First-principles data

r2SCAN meta-GGA gives ScMgCo3Ni in R3m a net magnetic moment μ of 0.7 μB/atom.
DFT (PBE) predicts that the (0001) facet of hexagonal GdCl3 (6.1 Å film) has a surface energy per unit area of 0.4 J m-2.
r²SCAN+rVV10, for the best-conducting or the mean polarisation predicts that WOCl2 in C2/m, no. 12 has a photon energy at which the interband ε2 reaches 1 for the best-conducting or the mean polarization of 3.76 eV and a lowest plasmon energy (best-conducting or mean polarization) of 2.72 eV.
r2SCAN meta-GGA gives hexagonal diamond Si (+3% biaxial strain in the (0001) plane, other dimensions held) an average nearest-neighbor distance of 2.390 angstrom, a minimum first-shell coordination distance d_min of Si of 2.390 angstrom and a largest Si–ligand distance in the first coordination shell of 2.406 angstrom.
DFT (PBEsol) predicts that CaNbO3(OH) in P2_1, no. 4 has a net magnetic moment μ of 0.0 μB/atom.
r²SCAN+rVV10 predicts that Na4BaBi2 intermetallic in R-3m, no. 166 has a density of 4.71 g cm⁻³, a signed distance to the hull of all other phases (positive above) of 13 meV atom⁻¹ and an atomisation energy per atom of 2.38 eV atom⁻¹.
DFT (PBEsol) predicts that L12 TiCo3 has a density of 8.50 g cm⁻³ and a DOS(EF) of 1.28 per eV per atom.
r2SCAN meta-GGA gives AlMoO3 in R-3 a formation energy from the elements of -2.5 eV atom⁻¹.
PET-OMAD-S (machine-learned potential) predicts that rock-salt LaP in Fm-3m (at 8 GPa) (remark: without LO-TO splitting) has a maximum zone-center phonon frequency (no LO-TO splitting) of 178 cm^-1.
r2SCAN meta-GGA predicts that molybdenum cobalt nickel boride (MoCoNi3B5) in Amm2, no. 38 (no spin) has a shear modulus of elasticity of 131 GPa and an elastic modulus of 340 GPa.
MACE-MPA-0 (machine-learned potential) gives Au2NiSn intermetallic in Fm-3m, no. 225 an average volume per atom of 17 A^3/atom.
r²SCAN, for the best-conducting or the mean polarisation predicts that cadmium molybdenum sulfide (CdMo6S8) in R-3, no. 148 (remark: above a zero of ε1 at 0.67 eV that is too damped to count) has a lowest plasmon energy (best-conducting or mean polarization) of 22.00 eV.